We ran DFT (PBE) on orthorhombic HfTiCu2Ge2 (Cmcm, no. 63) and found that its volume of the conventional unit cell is 377.4 Å³ and its number of atoms in the cell is 24.

We ran DFT (PBEsol) on cubic LaCoZn3 (Pm-3m, no. 221) and found that its volume of the conventional unit cell (Z = 1) is 93.89 Å³ and its volume per atom is 18.78 Å³.

We ran HSE06 hybrid DFT on tetragonal ZrHg2Sb (I-4m2, no. 119) and found that its volume of the conventional unit cell is 177.8 Å³ and its number of formula units Z is 2.

We ran revTPSS on hexagonal PrNi5 (P6/mmm, no. 191) and found that its volume of the conventional unit cell is 81.24 Å³, its number of formula units Z is 1 and its volume per atom is 13.54 Å³.